Simulation summary

r2SCAN meta-GGA predicts that BaCuGeSi₂Sr [Fmmm, orthorhombic] has an occupation n_5p per Ba atom of 6.0, a barium 5p band centre (filled states only, Fermi level at zero) of -13.64 eV, an occupation n_3d per Cu atom of 9.8, a copper 3d band centre (filled states only, Fermi level at zero) of -3.27 eV, an occupation n_4s per Ge atom of 1.5 and a germanium 4s band centre (filled states only, Fermi level at zero) of -8.64 eV.
r2SCAN meta-GGA predicts that Al₃Fe [Cmcm, orthorhombic] has an occupation n_3d per Fe atom of 7.1, an iron 3d band centre (filled states only, Fermi level at zero) of -1.95 eV, an occupation n_3p per Al atom of 2.2 and an aluminum 3p band centre (filled states only, Fermi level at zero) of -4.16 eV.
r2SCAN meta-GGA predicts that ordered Fe₃Ge₀.₅Si₀.₅ [P4/mmm, tetragonal] has an occupation n_3p per Si atom of 3.3 and a silicon 3p band centre (filled states only, Fermi level at zero) of -4.71 eV.
r2SCAN meta-GGA gives Cu₄Pd₃Zr₂ [C2/m, monoclinic] an occupation n_4d per Zr atom of 3.1, a zirconium 4d band centre (filled states only, Fermi level at zero) of -2.97 eV, an occupation n_4d per Pd atom of 9.3, a palladium 4d band centre (filled states only, Fermi level at zero) of -3.65 eV, an occupation n_3d per Cu atom of 9.7 and a copper 3d band centre (filled states only, Fermi level at zero) of -3.14 eV.